Calculated properties

fluorite-type F<sub>2</sub>Pb(110), outermost layer half a plane of F2Pb, subsurface F2Pb; DFT (r2SCAN); filled surface states above valence top 0.13 eV; tensile surface stress averaged over directions 0.3 N/m
MgO<sub>4</sub>Te(001) (P2/c), outermost layer O, subsurface O and MgTe; DFT (r2SCAN); filled surface states above valence top 0.55 eV; empty surface states below conduction bottom 0.16 eV; tensile surface stress averaged over directions 1.6 N/m
BiMgVO5 (P21/c), (010) surface, ending in O over O; DFT (r2SCAN); filled surface states above valence top 0.35 eV; empty surface states below conduction bottom 0.21 eV; tensile surface stress averaged over directions -0.2 N/m
As<sub>4</sub>Se<sub>8</sub>Si(100) (F-43m), outermost layer As<sub>2</sub>Se<sub>4</sub>, subsurface Si; r2SCAN+rVV10; filled surface states above valence top 0.12 eV; tensile surface stress averaged over directions 0.7 N/m
α-NaNH2 (Fddd), (101) surface, ending in H over Na; DFT (r2SCAN); filled surface states above valence top 0.14 eV; tensile surface stress averaged over directions 0.0 N/m
H<sub>7</sub>LiMg<sub>2</sub>Ru(10-10) (P6<sub>3</sub>/mmc), outermost layer Mg<sub>2</sub>H<sub>3</sub>, subsurface 4 H; DFT (r2SCAN); filled surface states above valence top 0.13 eV; empty surface states below conduction bottom 0.12 eV; tensile surface stress averaged over directions 0.7 N/m
Ca<sub>2</sub>CrO<sub>6</sub>Sb(10-1) (P2<sub>1</sub>/c), outermost layer 2 O, subsurface O; r2SCAN+U; filled surface states above valence top 0.37 eV; empty surface states below conduction bottom 0.66 eV; tensile surface stress averaged over directions 1.9 N/m
Cl<sub>6</sub>InNa<sub>3</sub>(0001) (P-31c), outermost layer Na, subsurface 3 Cl; r2SCAN+rVV10; filled surface states above valence top 0.57 eV; tensile surface stress averaged over directions -0.1 N/m
CaBi2O6 (P-31m), (10-11) surface, ending in O over O and Bi; DFT (r2SCAN); filled surface states above valence top 0.47 eV; tensile surface stress averaged over directions 0.9 N/m
CuGaS<sub>4</sub>Sn(100) (I-4), outermost layer half a plane of S, subsurface half a plane of S and CuGaSn; DFT (r2SCAN); filled surface states above valence top 0.54 eV; empty surface states below conduction bottom 0.40 eV; tensile surface stress averaged over directions 0.1 N/m
BaSi2O5 (Pnma), (110) surface, ending in O over O and SiO; DFT (r2SCAN); filled surface states above valence top 2.11 eV; empty surface states below conduction bottom 0.14 eV; tensile surface stress averaged over directions 1.8 N/m
La2MgGeO6 (R-3), (10-14) surface, ending in O over O and La2MgGeO2; DFT (r2SCAN); filled surface states above valence top 0.31 eV; empty surface states below conduction bottom 0.72 eV; tensile surface stress averaged over directions 1.3 N/m